| compound | space group | functional | spectral reflectance R(λ) at 450 nm [%] | spectral reflectance R(λ) at 550 nm [%] | spectral reflectance R(λ) at 633 nm [%] | spectral reflectance R(λ) at 650 nm [%] |
|---|---|---|---|---|---|---|
| Sc4CoRh3 | P4/mmm | r²SCAN | 36 | 41 | 52 | 54 |